r²SCAN + spin-orbit coupling gives Ga4AlSb5 in R3m (remark: The undoped crystal's own electrons and holes change the coefficient by 10 μV/K or more up to 10¹⁸ per cm³ at 600 K and up to 10¹⁹ at 900 K, and the second set's often at heavier doping and lower temperature too. Those values, of which some even have their sign reversed, hang on the gap, and on giving electrons and holes the same relaxation time. r2SCAN usually makes a gap too narrow. HSE06 gives these bands a gap of 0.76 eV) a undoped conductivity over relaxation time (a, 300 K) of 0.00031 ×10¹⁸ per Ω m s, a undoped conductivity over relaxation time (a, 600 K) of 0.047 ×10¹⁸ per Ω m s, a undoped conductivity over relaxation time (a, 900 K) of 0.38 ×10¹⁸ per Ω m s, a undoped conductivity over relaxation time (c, 300 K) of 0.00024 ×10¹⁸ per Ω m s, a undoped conductivity over relaxation time (c, 600 K) of 0.030 ×10¹⁸ per Ω m s and a undoped conductivity over relaxation time (c, 900 K) of 0.25 ×10¹⁸ per Ω m s. HSE06 + spin-orbit coupling gives Sr3SnSe4 in Pmm2 a undoped conductivity over relaxation time (a, 600 K) of 0.00055 ×10¹⁸ per Ω m s, a undoped conductivity over relaxation time (a, 900 K) of 0.022 ×10¹⁸ per Ω m s, a undoped conductivity over relaxation time (b, 600 K) of 3.5e-06 ×10¹⁸ per Ω m s, a undoped conductivity over relaxation time (b, 900 K) of 0.00010 ×10¹⁸ per Ω m s, a undoped conductivity over relaxation time (c, 600 K) of 0.00060 ×10¹⁸ per Ω m s and a undoped conductivity over relaxation time (c, 900 K) of 0.023 ×10¹⁸ per Ω m s. r²SCAN + spin-orbit coupling gives AgPdO2 in P2/m (remark: The undoped crystal's own electrons and holes change the coefficient by 10 μV/K or more up to 10¹⁸ per cm³ at 300 K, up to 10²⁰ at 600 K and up to 10²¹ at 900 K, and the second set's often at heavier doping and lower temperature too. Those values, of which some even have their sign reversed, hang on the gap, and on giving electrons and holes the same relaxation time. r2SCAN usually makes a gap too narrow. HSE06 gives these bands a gap of 1.23 eV) a undoped conductivity over relaxation time (300 K) of 0.035 ×10¹⁸ per Ω m s, a undoped conductivity over relaxation time (600 K) of 1.1 ×10¹⁸ per Ω m s and a undoped conductivity over relaxation time (900 K) of 4.1 ×10¹⁸ per Ω m s. r²SCAN + spin-orbit coupling predicts that CuPtPS2 in Cmc21 (remark: The undoped crystal's own electrons and holes change the coefficient by 10 μV/K or more up to 10¹⁹ per cm³ at 300 K, up to 10¹⁹ at 600 K and up to 10²⁰ at 900 K, and the second set's often at heavier doping and lower temperature too. Those values, of which some even have their sign reversed, hang on the gap, and on giving electrons and holes the same relaxation time. r2SCAN usually makes a gap too narrow. HSE06 gives these bands a gap of 0.71 eV) has a undoped conductivity over relaxation time (a, 300 K) of 0.19 ×10¹⁸ per Ω m s, a undoped conductivity over relaxation time (a, 600 K) of 2.1 ×10¹⁸ per Ω m s, a undoped conductivity over relaxation time (a, 900 K) of 6.1 ×10¹⁸ per Ω m s, a undoped conductivity over relaxation time (b, 300 K) of 0.11 ×10¹⁸ per Ω m s, a undoped conductivity over relaxation time (b, 600 K) of 1.0 ×10¹⁸ per Ω m s and a undoped conductivity over relaxation time (b, 900 K) of 2.8 ×10¹⁸ per Ω m s. HSE06 + spin-orbit coupling predicts that LiBaGe2 in Pnma has a undoped conductivity over relaxation time (c, 300 K) of 17 ×10¹⁸ per Ω m s, a undoped conductivity over relaxation time (c, 600 K) of 18 ×10¹⁸ per Ω m s and a undoped conductivity over relaxation time (c, 900 K) of 20 ×10¹⁸ per Ω m s. HSE06 + spin-orbit coupling predicts that rocksalt ZnSe has a undoped conductivity over relaxation time (300 K) of 39 ×10¹⁸ per Ω m s, a undoped conductivity over relaxation time (600 K) of 49 ×10¹⁸ per Ω m s and a undoped conductivity over relaxation time (900 K) of 61 ×10¹⁸ per Ω m s. r²SCAN + spin-orbit coupling predicts that cubic Laves phase CuBe2 (remark: The undoped crystal's own electrons and holes change the coefficient by 10 μV/K or more up to 10²¹ per cm³ at 300 K, up to 10²¹ at 600 K and up to 10²¹ at 900 K, and the second set's often at heavier doping and lower temperature too. Those values, of which some even have their sign reversed, hang on the overlap, and on giving electrons and holes the same relaxation time. r2SCAN can close a real gap) has a undoped conductivity over relaxation time (300 K) of 710 ×10¹⁸ per Ω m s, a undoped conductivity over relaxation time (600 K) of 710 ×10¹⁸ per Ω m s and a undoped conductivity over relaxation time (900 K) of 710 ×10¹⁸ per Ω m s. r²SCAN + spin-orbit coupling predicts that HoP5 in P21/m (remark: The undoped crystal's own electrons and holes change the coefficient by 10 μV/K or more up to 10¹⁹ per cm³ at 600 K and up to 10²⁰ at 900 K, and the second set's often at heavier doping and lower temperature too. Those values, of which some even have their sign reversed, hang on the gap, and on giving electrons and holes the same relaxation time. r2SCAN usually makes a gap too narrow. In the DFT code and without spin-orbit coupling, HSE06 gives these bands a gap of 0.67 eV) has a undoped conductivity over relaxation time (300 K) of 0.0039 ×10¹⁸ per Ω m s, a undoped conductivity over relaxation time (600 K) of 0.21 ×10¹⁸ per Ω m s and a undoped conductivity over relaxation time (900 K) of 1.0 ×10¹⁸ per Ω m s. HSE06 + spin-orbit coupling gives Ba3Bi2Te2S4 in R-3m a undoped conductivity over relaxation time (a, 300 K) of 0.0036 ×10¹⁸ per Ω m s, a undoped conductivity over relaxation time (a, 600 K) of 0.18 ×10¹⁸ per Ω m s and a undoped conductivity over relaxation time (a, 900 K) of 0.77 ×10¹⁸ per Ω m s. HSE06 + spin-orbit coupling predicts that Ca3VN3 in Cmcm has a undoped conductivity over relaxation time (a, 900 K) of 2.9e-05 ×10¹⁸ per Ω m s, a undoped conductivity over relaxation time (b, 900 K) of 4.1e-05 ×10¹⁸ per Ω m s and a undoped conductivity over relaxation time (c, 900 K) of 0.00084 ×10¹⁸ per Ω m s. HSE06 + spin-orbit coupling gives BiI3 in P-31m a undoped conductivity over relaxation time (900 K) of 0.00048 ×10¹⁸ per Ω m s. HSE06 + spin-orbit coupling predicts that BaIr4S8 in C2/m has a undoped conductivity over relaxation time (best conducting, 900 K) of 0.00039 ×10¹⁸ per Ω m s, a undoped conductivity over relaxation time (second, 900 K) of 0.00038 ×10¹⁸ per Ω m s and a undoped conductivity over relaxation time (third, 900 K) of 0.00019 ×10¹⁸ per Ω m s. r²SCAN + spin-orbit coupling gives CaCu4P2 in P42/mnm (remark: The undoped crystal's own electrons and holes change the coefficient by 10 μV/K or more up to 10²¹ per cm³ at 300 K, up to 10²¹ at 600 K and up to 10²¹ at 900 K, and the second set's often at heavier doping and lower temperature too. Those values, of which some even have their sign reversed, hang on the overlap, and on giving electrons and holes the same relaxation time. r2SCAN can close a real gap) a undoped conductivity over relaxation time (300 K) of 190 ×10¹⁸ per Ω m s, a undoped conductivity over relaxation time (600 K) of 190 ×10¹⁸ per Ω m s and a undoped conductivity over relaxation time (900 K) of 200 ×10¹⁸ per Ω m s. r²SCAN + spin-orbit coupling predicts that SnI2 in C2/m has a undoped conductivity over relaxation time (900 K) of 0.00016 ×10¹⁸ per Ω m s.